Simulation summary

Task: estimate the r2SCAN result for Sr₂Ag₇In₁₂ (space group P6̄, No. 174).
Answer: density of states at the Fermi level 0.37 per eV per atom

Q: What does r2SCAN give for Ca₃CuAl₃Ge₂ (space group P6̄2m, No. 189)?
A: The Cu–Al nearest-neighbor distance is 2.71 Å, the Al–Ge nearest-neighbor distance is 2.74 Å and the Ca–Cu nearest-neighbor distance is 2.92 Å.

Task: estimate the r2SCAN+rVV10 with HSE06 band edges result for a bismuth monovacancy in BiIn₃S₄ (space group Cc, No. 9) (in the growth regime where the defect forms most readily) (remark: further charges may be stable).
Answer: defect formation energy at mid-gap 0.37 eV

Measurements on CuSe (klockmannite, P63/mmc) find a density of 5.99 g/cm³ (natural mineral).
Q: What does rVV10 give for copper monoselenide (space group C2/m, No. 12)?
A: The density ρ is 6.179 g cm⁻³, the average nearest-neighbour interatomic distance is 2.389 Å, the lattice parameter along the a axis is 7.116 Å, the unit cell dimension b is 3.654 Å, the c-axis length is 6.353 Å and the ∠(a, c) of the conventional cell is 111.9 degrees.

Task: estimate the r2SCAN+rVV10 result for the (001) surface of Na(H3PO4)(HSO4) (space group P21) (ending in H over O, O and P).
Answer: cleavage energy Ecl 35.3 meV Å⁻², onset of empty surface states below the bulk CB edge 0.16 eV and tensile surface stress τ averaged over in-plane directions 0.1 N/m

Task: estimate the r2SCAN result for Bi₂CmTiNbO₉ (space group P2₁, No. 4).
Answer: magnitude of e²qQ/h at the Nb site 32.3 MHz and highest NQR transition frequency for Nb 5.12 MHz

Q: What does RPA on RPBE's orbitals, for r2SCAN's lowest face give for MoAl₂ (space group Cmcm, No. 63)?
A: The surface formation energy calculated within the random-phase approximation (RPA) is 1.92 J m⁻².

Q: What does r2SCAN give for an oxygen-on-carbon substitution complexed with an oxygen-on-carbon substitution in β-silicon carbide?
A: The (2+/4+) thermodynamic transition level above the valence band edge is 0.34 eV.

Q: What does r2SCAN give for Ba₃CaRu₂O₉ (space group P3̄m1, No. 164)?
A: The ∂Pa/∂T at constant strain at 300 K is 4.0 MPa/K, the b-axis thermal pressure coefficient at 300 K is 4.0 MPa/K and the thermal pressure slope ∂Pth/∂T along c at 300 K is 3.8 MPa/K.

Q: What does r2SCAN+U shifted to the HSE06 gap give for LiFe(AsO₄)(CO₃) (space group P1, No. 1)?
A: The zero-frequency electronic refractive index is 2.01, the electronic dielectric constant is 4.05, the n at 589 nm is 2.64, the birefringence Δn at long wavelengths is 0.579, the birefringence Δn at 589 nm is 1.799 and the absorption threshold for vertical transitions at α = 1 μm⁻¹ is 1.47 eV.

Q: What does r2SCAN give for GdPS (space group Pnma)?
A: The theoretical Eg (direct) is 0.66 eV.

Q: What does HSE06 give for GaZrBr₇ (space group Pc, No. 7)?
A: The theoretical electronic band gap is 4.1 eV.

Task: estimate the r2SCAN+rVV10 result for a bilayer of HfZrS₆ (remark: this method failed a lab check: work of separation).
Answer: work of separation W_sep 0.325 J m⁻²

Task: estimate the r2SCAN+rVV10 result for the RhTe(101̄1)/NbAs(103) interface.
Answer: W_sep 1.45 J m⁻², shortest film–substrate distance 2.33 Å and junction contact potential -0.19 eV

In the lab, Te (amorphous) shows a formation enthalpy of 2.7 kcal/mol, or 0.117 eV/atom (298 K).
Task: estimate the r2SCAN+rVV10 result for tellurium (space group P6₃mc, No. 186).
Answer: ΔEf 0.1 eV atom⁻¹

Q: What does r2SCAN give for Ca₂TiRuO₆ (space group P2₁/c, No. 14)?
A: The ħω_p is 2.23 eV, the rms band velocity at the Fermi level is 2.85 ×10⁵ m/s, the product of electrical resistivity ρ and carrier mean free path λ is 29.8 ×10⁻¹⁶ Ω m², the minimum plasma energy ħω_p is 2.09 eV, the ħω_p (max) is 2.31 eV and the resistivity scaling figure of merit ρλ for the best axis is 27.4 ×10⁻¹⁶ Ω m².

Task: estimate the r2SCAN+U result for ZnFe₂F₆ (space group P4₂/mnm, No. 136).
Answer: largest local spin moment inside an integration sphere 3.46 μB and energy difference E_non-AM − EAM between the most stable non-altermagnetic and altermagnetic orders -0.1 meV per magnetic atom

Q: What does r2SCAN+rVV10, harmonic give for PdPtTe3 (space group R-3m)?
A: The lowest r2SCAN vibrational frequency among modes that double the unit cell (negative for an imaginary mode) is 17 cm^-1, the max. phonon frequency at q = 0 (r2SCAN, without NAC) is 204 cm^-1, the frequency of the lowest-lying optic mode at the Brillouin-zone centre (r²SCAN, imaginary taken as negative) is 30 cm^-1, the r2SCAN phonon frequency averaged over all modes is 126 cm^-1, the r2SCAN-calculated energy of zero-point motion is 23.4 meV atom⁻¹ and the r2SCAN ratio of the top to the bottom of the first phonon gap (1 if gapless) is 1.

Q: What does r2SCAN+rVV10 shifted to the HSE06 gap give for RbLiTcBr₆ (space group P3̄1c, No. 163)?
A: The n⊥c (λ = 589 nm) is 2.09 and the index of refraction for c-polarized light (589 nm) is 2.03.

Task: estimate the HSE06 result for Nb₄CP₂N (space group P3̄m1, No. 164).
Answer: theoretical electronic band gap 0.0 eV

Task: estimate the r2SCAN+rVV10 result for the Pt₂Si(112)/AlInP₂(112) [zincblende (110)] interface.
Answer: shortest film–substrate distance 2.34 Å and interface dipole barrier 0.69 eV

Task: estimate the r2SCAN+rVV10 result for RbBiTe₂ (space group R3̄m, No. 166).
Answer: r.m.s. amplitude of thermal vibration of Rb along the c-axis at T = 298 K 0.140 Å, rms vibrational amplitude of rubidium in a direction perpendicular to c at 298 K 0.155 Å, r.m.s. amplitude of thermal vibration of Bi along the c-axis at T = 298 K 0.134 Å, rms vibrational amplitude of bismuth in a direction perpendicular to c at 298 K 0.122 Å, r.m.s. amplitude of thermal vibration of Te along the c-axis at T = 298 K 0.118 Å and rms vibrational amplitude of tellurium in a direction perpendicular to c at 298 K 0.121 Å

Q: What does r2SCAN give for Ca₂La₂Mg₃ (space group Cmmm, No. 65)?
A: The orbital-resolved DOS at EF for Ca 3d (eV⁻¹ per Ca atom) is 0.60, the orbital-resolved DOS at EF for La 5d (eV⁻¹ per La atom) is 0.93 and the orbital-resolved DOS at EF for La 4f (eV⁻¹ per La atom) is 0.11.

Q: What does HSE06 give for Na2ScO6I (space group R-3)?
A: The theoretical electronic band gap is 4.4 eV.